{"formula": "TlBa2TeO6", "sg": "C2/m", "xc": "DFT-r2SCAN", "smallest principal plasma frequency ħω_p [eV]": 2.76, "flat-surface solar absorptance [%]": 73, "T_vis (daylight, 200 nm thick film) [%]": 7}